First-principles data

Within DFT-r2SCAN, CuRhSr₆ (P3̄1c, No. 163) is found to have a resistivity times mean free path along worst axis of 58.8 ×10⁻¹⁶ Ω m².
AuBa₅Pd (C2/c, No. 15) was studied in DFT-r2SCAN, where its resistivity times mean free path along worst axis equals 101 ×10⁻¹⁶ Ω m² and its spin polarisation of current equals 3 %.
Within DFT-r2SCAN, Cu₃Ge₄PdSr₂ (P4̄m2, No. 115) is found to have a resistivity times mean free path along worst axis of 28.8 ×10⁻¹⁶ Ω m².
Within DFT-r2SCAN, Au₂CLa₆Pd (P2₁/c, No. 14) is found to have a resistivity times mean free path along worst axis of 38.6 ×10⁻¹⁶ Ω m².
Within DFT-r2SCAN, Ga₈Ni₃Rh₂ (Cmmm, No. 65) is found to have a resistivity times mean free path along worst axis of 17.1 ×10⁻¹⁶ Ω m².
Within DFT-r2SCAN, B₄Ca₂Co₂IrRh₂ (Fmmm, No. 69) is found to have a resistivity times mean free path along worst axis of 20.5 ×10⁻¹⁶ Ω m².
CrSb₂Ti₄ (I4/mcm, No. 140) was studied in DFT-r2SCAN, where its resistivity times mean free path along worst axis equals 164 ×10⁻¹⁶ Ω m² and its spin polarisation of current equals -12 %.
RhS₈Ti₄ (C2/m, No. 12) was studied in DFT-r2SCAN, where its resistivity times mean free path along worst axis equals 44.6 ×10⁻¹⁶ Ω m² and its spin polarisation of current equals -11 %.
Fe₂NbNi₈ (C2/m, No. 12) was studied in DFT-r2SCAN, where its resistivity times mean free path along worst axis equals 23.6 ×10⁻¹⁶ Ω m² and its spin polarisation of current equals 28 %.
RhRu₄Ta₅ (P4/mmm, No. 123) was studied in DFT-r2SCAN, where its resistivity times mean free path along worst axis equals 12.1 ×10⁻¹⁶ Ω m².
Within r²SCAN+rVV10, Ti2Te3Se (Pm) is found to have a resistivity times mean free path along worst axis of 186 ×10⁻¹⁶ Ω m².
C₅Y₄ (Pbam, No. 55) was studied in DFT-r2SCAN, where its resistivity times mean free path along worst axis equals 31.8 ×10⁻¹⁶ Ω m².
Within DFT-r2SCAN, C₅Ni₂Sc₄ (Pmm2, No. 25) is found to have a resistivity times mean free path along worst axis of 175 ×10⁻¹⁶ Ω m².
Within DFT-r2SCAN, Ag6Zn6Ga (P6/mmm) is found to have a resistivity times mean free path along worst axis of 15.3 ×10⁻¹⁶ Ω m².
Pt₆YZn (P4/mmm, No. 123) was studied in DFT-r2SCAN, where its resistivity times mean free path along worst axis equals 12.3 ×10⁻¹⁶ Ω m².
Within DFT-r2SCAN, Ga₉Pd₂Sr₃ (Immm, No. 71) is found to have a resistivity times mean free path along worst axis of 26.9 ×10⁻¹⁶ Ω m².
Au₆Ga₂In (C2/c, No. 15) was studied in DFT-r2SCAN, where its resistivity times mean free path along worst axis equals 17.4 ×10⁻¹⁶ Ω m².
Within DFT-r2SCAN, Pt2Mo-type MoNi2 (Immm) is found to have a resistivity times mean free path along worst axis of 12.9 ×10⁻¹⁶ Ω m².
Within DFT-r2SCAN, MgPt₂Rh (Cmmm, No. 65) is found to have a resistivity times mean free path along worst axis of 8.26 ×10⁻¹⁶ Ω m².
Within DFT-r2SCAN, Ba2Pt6GaSb (C2/m) is found to have a resistivity times mean free path along worst axis of 59.9 ×10⁻¹⁶ Ω m².
Mg₅Pt₂ (Ibam, No. 72) was studied in DFT-r2SCAN, where its resistivity times mean free path along worst axis equals 14.7 ×10⁻¹⁶ Ω m².
Within r²SCAN+rVV10, AgPdSbTe₃ (Pnma, No. 62) is found to have a resistivity times mean free path along worst axis of 134 ×10⁻¹⁶ Ω m².
Within DFT-r2SCAN, Co₂Ga₃Zr (P6/mmm, No. 191) is found to have a resistivity times mean free path along worst axis of 44.5 ×10⁻¹⁶ Ω m².
NiRh₂Sc₆ (Fmmm, No. 69) was studied in DFT-r2SCAN, where its resistivity times mean free path along worst axis equals 20.4 ×10⁻¹⁶ Ω m² and its spin polarisation of current equals -8 %.
CuGe₂Ti₂ (C2/m, No. 12) was studied in DFT-r2SCAN, where its resistivity times mean free path along worst axis equals 21.8 ×10⁻¹⁶ Ω m².
BaPtSb (I4₁md, No. 109) was studied in r²SCAN+rVV10, where its resistivity times mean free path along worst axis equals 36.3 ×10⁻¹⁶ Ω m².
Within DFT-r2SCAN, AuCCrY₂ (P4/mmm, No. 123) is found to have a resistivity times mean free path along worst axis of 26.6 ×10⁻¹⁶ Ω m² and a spin polarisation of current of 19 %.
Within DFT-r2SCAN, Ca₂LaMg₅ (I4/mmm, No. 139) is found to have a resistivity times mean free path along worst axis of 25.1 ×10⁻¹⁶ Ω m².
Within DFT-r2SCAN, Sr2AgAu6Ge (C2/m) is found to have a resistivity times mean free path along worst axis of 43.6 ×10⁻¹⁶ Ω m².
Within DFT-r2SCAN, CGaZr₂ (P6₃/mmc, No. 194) is found to have a resistivity times mean free path along worst axis of 65.3 ×10⁻¹⁶ Ω m².
LaRu₂Si₂Sr (P4mm, No. 99) was studied in DFT-r2SCAN, where its resistivity times mean free path along worst axis equals 26.1 ×10⁻¹⁶ Ω m².
Al₃AuCe (I4mm, No. 107) was studied in DFT-r2SCAN, where its resistivity times mean free path along worst axis equals 27.5 ×10⁻¹⁶ Ω m².